First-principles data

| formula | space group | theory | longitudinal velocity of sound [km s⁻¹] | transverse speed of sound [km s⁻¹] | Debye temperature θD [K] | experiment |
|---|---|---|---|---|---|---|
| YAB (YAl3(BO3)4) | R32 | vdW-DF-cx | 9.30 | 5.05 | 794 | Debye temperature 820 K (calorimetric, approximate value, from 1.5-25 K data, specific heat) |